Calculated properties

At the rev-vdW-DF2 level, WSeS (#187) shows a cell volume of 115.6 Å³ and a number of formula units Z of 2.